DFT results

PET-OMAD-S (machine-learned potential) gives SrPdAg4 (P-6m2) (-2% biaxial strain in the (10-10) plane) (remark: without LO-TO splitting) an ω_max(Γ) of 223 cm⁻¹. HSE06 with spin–orbit coupling predicts that chalcopyrite GaAlAs2 has an intrinsic electrical conductivity divided by the relaxation time at 900 K of 4.2e-05 ×10¹⁸ per Ω m s. r2SCAN meta-GGA predicts that CrTi3(PO4)6 (R3) has a G-modulus of 40.3 GPa, a Young's modulus of 97.3 GPa, a lateral contraction ratio ν of 0.21, a crystallographic density D_x of 2.87 g/cm3, a modulus of hydrostatic compression of 54.5 GPa and a universal elastic anisotropy index of 1.1. r2SCAN+rVV10 predicts that V2CrRh5 (Amm2) (ordered, space group Amm2, 50% unlike pairs) has a mean density of states in a window of roughly ±0.4 eV centred on E_F of 0.956 states/eV per atom and an E_rel (reference: Amm2 ordering, 100% unlike pairs) of 89.36 meV/atom. r2SCAN with spin–orbit coupling gives electron transport in silver permanganate (P2_1/c) (remark: The undoped crystal's own electrons and holes change the coefficient by 10 μV/K or more up to 10¹⁸ per cm³ at 600 K and up to 10²⁰ at 900 K, and the second set's often at heavier doping and lower temperature too. Those values, of which some even have their sign reversed, hang on the gap, and on giving electrons and holes the same relaxation time. r2SCAN usually makes a gap too narrow. HSE06 gives these bands a gap of 1.41 eV) a Seebeck coefficient S at T = 300 K and doping concentration 1e+18 cm⁻³ of -674 uV/K, a Seebeck coefficient S at T = 300 K and doping concentration 1e+19 cm⁻³ of -476 uV/K, a Seebeck coefficient S at T = 300 K and doping concentration 1e+20 cm⁻³ of -284 uV/K and a Seebeck coefficient S at T = 300 K and doping concentration 1e+21 cm⁻³ of -115 uV/K. r2SCAN meta-GGA predicts that Sc2Pt2Sn (C2/c) has a worst-axis ρ_0λ of 38.3 ×10⁻¹⁶ Ω m². r2SCAN meta-GGA predicts that Hf3In3Al2 (P-62m) has a density of states at the Fermi level of 0.45 per eV per atom. r2SCAN meta-GGA gives CsZnScF6 (Imma) an electron effective mass m_e* along the b direction of 2.1 m₀, an effective electron mass in the c direction of 6.9 m₀ and a m_e* along a of 7.2 m₀. HSE06 hybrid DFT gives CuAlSnSe4 (I-4) (temperature: 300) a HSE06 BTE lattice thermal conductivity κ_L in the best-conducting direction at 300 K of 5.94 W/m-K, an isotopically pure mean κ_L at 300 K (HSE06, BTE) of 4.84 W/m-K, a HSE06-BTE ratio of four-phonon to total scattering for heat-conducting modes at T = 300 K of 10.9 %, a phonon mean free path at 50% cumulative lattice thermal conductivity at 300 K (BTE, HSE06) of 128.0 nm, a lattice thermal conductivity κ_a at 300 K (Boltzmann transport, HSE06 hybrid functional) of 4.19 W/m-K and a b-axis lattice thermal conductivity at 300 K (HSE06, phonon BTE) of 4.19 W/m-K. r2SCAN+rVV10 shifted to the HSE06 gap predicts that SrTeSe2 (Pmn21) has a calculated blueshift of the absorption onset from the bandgap of 0.37 eV, a direct absorption onset at α = 10 μm⁻¹ of 2.05 eV, an absorption coefficient at 589 nm from direct transitions of 14 per μm and a limiting efficiency of a 0.5-micrometre-thick solar cell based on the direct absorption spectrum of 20.7 %. HSE06 hybrid DFT gives CuSnBi (R-3m) (external pressure of 6 GPa) a V/N of 22.6 A^3/atom. r2SCAN meta-GGA gives CaPd3Sb (Imma) an unsigned quadrupole coupling constant (QCC) of Sb of 162 MHz and a frequency of the uppermost Sb NQR line of 48.4 MHz. r2SCAN meta-GGA predicts that HfZr3Au2 (P4mm) has a mean imaginary part of the interband dielectric function from 800 to 2500 nm of 37. r2SCAN meta-GGA gives neutral La on the Y site (La_{Y}) (site 1 of 2) in LaY3Pd12 (P4/mmm) (32-atom supercell) an avg. 1NN radial relaxation around the defect (+ outward, − inward) of 0.030 Å and a maximum host-atom displacement Δr_max of 0.047 Å. r2SCAN meta-GGA gives Y3Rh2Au3 (P-62m) a V/N of 20.7 A^3/atom. Meep, on r2SCAN predicts that LiBaGe2 (Pnma) has a WGP extinction ratio at 365 nm of 27.2 dB and a transmission of the wire grid at 365 nm of 65 %.